Nb2CrB2 in P4/mbm
functional: r2SCAN
energy above hull: 23 meV/atom
cohesive energy: 6.40 eV/atom
states at Fermi level: 0.27 per eV per atom
unenhanced Sommerfeld coefficient: 3.20 mJ/(mol K²)
density: 7.54 g/cm³

WMo2Cr in P4/mmm
functional: r2SCAN
energy above hull: 128 meV/atom
cohesive energy: 5.55 eV/atom
states at Fermi level: 0.46 per eV per atom
unenhanced Sommerfeld coefficient: 4.36 mJ/(mol K²)
density: 12 g/cm³
formation energy with spin-orbit coupling: 0.129 eV/atom

MgNi4O8 in R-3m
functional: r2SCAN+U
isochoric heat capacity (50 K): 14 J/(mol K)
isochoric heat capacity (100 K): 55 J/(mol K)
isochoric heat capacity (200 K): 155 J/(mol K)
isochoric heat capacity (298 K): 221 J/(mol K)
isochoric heat capacity (600 K): 292 J/(mol K)
isochoric heat capacity (1000 K): 312 J/(mol K)

CoNiCuAl in F-43m, (110) surface plane, film thickness 4.0 Å
functional: PBEsol+DMFT
electronic heat capacity coefficient γ: 40.60 mJ/(mol K²)

V6InAl in Pm-3
functional: r2SCAN
energy above hull: 86 meV/atom
cohesive energy: 4.32 eV/atom
states at Fermi level: 0.78 per eV per atom
unenhanced Sommerfeld coefficient: 14.80 mJ/(mol K²)
density: 6.15 g/cm³

Sc3CrRu4 in P4/mmm
functional: r2SCAN
energy above hull: 46 meV/atom
cohesive energy: 5.48 eV/atom
states at Fermi level: 0.65 per eV per atom
unenhanced Sommerfeld coefficient: 12.32 mJ/(mol K²)
density: 7.94 g/cm³

CaAc2InN in P4/mmm
functional: r2SCAN+rVV10
energy above hull: 0.0 meV/atom
cohesive energy: 4.39 eV/atom
states at Fermi level: 0.18 per eV per atom
unenhanced Sommerfeld coefficient: 2.10 mJ/(mol K²)
density: 7.30 g/cm³
formation energy with spin-orbit coupling: -0.924 eV/atom

BaCaMn4P4 in Pm
functional: PBEsol+DMFT
electronic heat capacity coefficient γ: 118.6 mJ/(mol K²)

Mn9Fe4Ga11 in Cmmm
functional: r2SCAN
energy above hull: 91 meV/atom
cohesive energy: 3.41 eV/atom
states at Fermi level: 0.53 per eV per atom
unenhanced Sommerfeld coefficient: 30.0 mJ/(mol K²)
density: 7.35 g/cm³

Rb2KCrF6 in I4/m
functional: r2SCAN+U
isochoric heat capacity (50 K): 76 J/(mol K)
isochoric heat capacity (100 K): 136 J/(mol K)
isochoric heat capacity (200 K): 195 J/(mol K)
isochoric heat capacity (298 K): 220 J/(mol K)
isochoric heat capacity (600 K): 241 J/(mol K)
isochoric heat capacity (1000 K): 246 J/(mol K)

LaCo3Si2 in Imma
functional: r2SCAN
energy above hull: 37 meV/atom
cohesive energy: 5.08 eV/atom
states at Fermi level: 0.24 per eV per atom
unenhanced Sommerfeld coefficient: 3.36 mJ/(mol K²)
density: 7.30 g/cm³

BaPd2Sn in P63/mmc
functional: r2SCAN
energy above hull: 25 meV/atom
cohesive energy: 4.11 eV/atom
states at Fermi level: 0.58 per eV per atom
unenhanced Sommerfeld coefficient: 5.44 mJ/(mol K²)
density: 7.48 g/cm³
formation energy with spin-orbit coupling: -0.727 eV/atom

Pd2NiGa in Fm-3m
functional: r2SCAN
energy above hull: 105 meV/atom
cohesive energy: 4.30 eV/atom
states at Fermi level: 0.61 per eV per atom
unenhanced Sommerfeld coefficient: 5.76 mJ/(mol K²)
density: 10.53 g/cm³

Sr3Pd3Ga8 in C2/m
functional: r2SCAN
energy above hull: 92 meV/atom
cohesive energy: 3.47 eV/atom
states at Fermi level: 0.31 per eV per atom
unenhanced Sommerfeld coefficient: 10.2 mJ/(mol K²)
density: 6.82 g/cm³

Zr6RuTeSe in P-6
functional: PBEsol+DMFT
electronic heat capacity coefficient γ: 15.687 mJ/(mol K²)

La3Cu3Ga8 in Immm
functional: r2SCAN
energy above hull: 100 meV/atom
cohesive energy: 3.81 eV/atom
states at Fermi level: 0.21 per eV per atom
unenhanced Sommerfeld coefficient: 7.0 mJ/(mol K²)
density: 7.25 g/cm³

ScTa3Ru4 in Pmmm
functional: r2SCAN
energy above hull: 47 meV/atom
cohesive energy: 7.14 eV/atom
states at Fermi level: 0.77 per eV per atom
unenhanced Sommerfeld coefficient: 14.56 mJ/(mol K²)
density: 13.02 g/cm³
formation energy with spin-orbit coupling: -0.515 eV/atom

NaP in P212121
functional: r2SCAN
isochoric heat capacity (50 K): 12.4 J/(mol K)
isochoric heat capacity (100 K): 28.4 J/(mol K)
isochoric heat capacity (200 K): 41.4 J/(mol K)
isochoric heat capacity (298 K): 45.6 J/(mol K)
isochoric heat capacity (600 K): 48.8 J/(mol K)
isochoric heat capacity (1000 K): 49.4 J/(mol K)

NiZr6Cl15 in Im-3m
functional: r2SCAN
vibrational entropy (50 K): 79 J/(mol K)
vibrational entropy (100 K): 246 J/(mol K)
vibrational entropy (200 K): 530 J/(mol K)
vibrational entropy (298 K): 726 J/(mol K)
vibrational entropy (600 K): 1096 J/(mol K)
vibrational entropy (1000 K): 1373 J/(mol K)

PbCr4S8 in F-43m
functional: r2SCAN, quasi-harmonic to first order, at constant pressure, with the electrons' part, if any
heat capacity at constant pressure at 300 K by r2SCAN: 295 J/(mol K)

Y6Fe2Sb in Immm
functional: r2SCAN
energy above hull: 100 meV/atom
cohesive energy: 4.30 eV/atom
states at Fermi level: 0.62 per eV per atom
unenhanced Sommerfeld coefficient: 13.14 mJ/(mol K²)
density: 5.34 g/cm³
formation energy with spin-orbit coupling: -0.238 eV/atom

ScS in P-6m2
functional: PET-OMAD-S (machine-learned potential)
lowest optical phonon at the zone centre (negative if imaginary): 306.1 cm⁻¹
mean linear thermal expansion coefficient at 300 K: 11.35 10⁻⁶/K
thermal expansion coefficient across the c axis at 300 K: 12.21 10⁻⁶/K
thermal expansion coefficient along the c axis at 300 K: 9.623 10⁻⁶/K
mean Grüneisen parameter at 300 K: 1.530
heat capacity at constant pressure at 300 K: 45.44 J/(mol K)

BaAg2SiTe4 in I222
functional: r2SCAN+rVV10
energy above hull: 13 meV/atom
cohesive energy: 3.54 eV/atom
states at Fermi level: 0.019 per eV per atom
unenhanced Sommerfeld coefficient: 0.40 mJ/(mol K²)
density: 5.88 g/cm³
formation energy with spin-orbit coupling: -0.606 eV/atom

Ni3AuPb6 in C2/m
functional: PBEsol+DMFT
electronic heat capacity coefficient γ: 11.36 mJ/(mol K²)

a-TiO2-HfO2 (molar ratio 78:22)
functional: r2SCAN+rVV10
remark: a learned potential made the glass
vibrational entropy at 300 K: 2.10 k_B per atom
zero-point energy: 73.6 meV/atom

Ba2AgP in R-3m
functional: PBEsol
lowest optical phonon at the zone centre (negative if imaginary): 57.21 cm⁻¹
mean linear thermal expansion coefficient at 300 K: 14.99 10⁻⁶/K
mean Grüneisen parameter at 300 K: 0.974
heat capacity at constant pressure at 300 K: 98.72 J/(mol K)
entropy at 298.15 K: 196.60 J/(mol K)

Cu10Sn3:Pt,Bi (10 Pt_Cu per 20 Cu sites, 1 Bi_Sn per 6 Sn sites)
functional: r2SCAN
remark: it fails the test of stability
volume change on forming from the elements: -8.04 %
heat of formation: -0.2381 eV/atom
energy above competing phases: 0.1282 eV/atom

HfMgTi2As2 in I4mm
functional: PBEsol+DMFT
electronic heat capacity coefficient γ: 16.542 mJ/(mol K²)

Ca2Mg6In3 in P-62m
functional: r2SCAN
energy above hull: 92 meV/atom
cohesive energy: 2.15 eV/atom
states at Fermi level: 0.51 per eV per atom
unenhanced Sommerfeld coefficient: 13.2 mJ/(mol K²)
density: 3.20 g/cm³

MgTi3Pt4 in R-3m
functional: PBEsol+DMFT
electronic heat capacity coefficient γ: 17.136 mJ/(mol K²)

AgCr3O8 in C2/m
functional: r2SCAN+U
isochoric heat capacity (50 K): 41 J/(mol K)
isochoric heat capacity (100 K): 98 J/(mol K)
isochoric heat capacity (200 K): 175 J/(mol K)
isochoric heat capacity (298 K): 217 J/(mol K)
isochoric heat capacity (600 K): 270 J/(mol K)
isochoric heat capacity (1000 K): 288 J/(mol K)

SrNi4As2 in R-3m
functional: r2SCAN
energy above hull: 43 meV/atom
cohesive energy: 4.24 eV/atom
states at Fermi level: 0.59 per eV per atom
unenhanced Sommerfeld coefficient: 9.73 mJ/(mol K²)
density: 7.23 g/cm³